First-principles data

1. phase III KNO3: r²SCAN stiffness matrix element C11 49.3 GPa, stiffness matrix element C12 16.8 GPa, stiffness matrix element C13 12.1 GPa, stiffness matrix element C33 14.9 GPa, stiffness matrix element C44 7.0 GPa, stiffness matrix element C14 -5.6 GPa
2. orthorhombic lanthanum manganese rhodium silicide (La2MnRhSi4) (Amm2, No. 38): r²SCAN stiffness matrix element C11 166 GPa, stiffness matrix element C12 65.0 GPa, stiffness matrix element C13 76.3 GPa, stiffness matrix element C22 175 GPa, stiffness matrix element C23 68.5 GPa, stiffness matrix element C33 187 GPa
3. La2SbTe (R-3m): r2SCAN+rVV10 stiffness matrix element C11 100 GPa, stiffness matrix element C12 30.7 GPa, stiffness matrix element C13 46.5 GPa, stiffness matrix element C33 81.0 GPa, stiffness matrix element C44 50.4 GPa, stiffness matrix element C14 22.9 GPa
4. Lu2Cu2O5 (Pna21): r²SCAN stiffness matrix element C11 240 GPa, stiffness matrix element C12 79.2 GPa, stiffness matrix element C13 116 GPa, stiffness matrix element C22 212 GPa, stiffness matrix element C23 89.6 GPa, stiffness matrix element C33 246 GPa
5. monoclinic chromium titanium selenide (CrTiSe4) (P2/m, No. 10): r2SCAN+rVV10 stiffness matrix element C46 -0.4 GPa
6. AuAsTe4 (C2/m): r2SCAN+rVV10 stiffness matrix element C55 13.6 GPa, stiffness matrix element C66 41.4 GPa
7. monoclinic barium vanadium nitride (Ba5VN5) (C2/m, No. 12): r2SCAN+rVV10 stiffness matrix element C44 3.3 GPa, stiffness matrix element C55 13.0 GPa, stiffness matrix element C66 27.7 GPa, stiffness matrix element C15 -0.4 GPa, stiffness matrix element C25 -3.3 GPa, stiffness matrix element C35 0.9 GPa
8. monoclinic Nb3Pt4Al2 intermetallic (C2/m, No. 12): r²SCAN stiffness matrix element C11 311 GPa, stiffness matrix element C12 161 GPa, stiffness matrix element C13 190 GPa, stiffness matrix element C22 379 GPa, stiffness matrix element C23 146 GPa, stiffness matrix element C33 324 GPa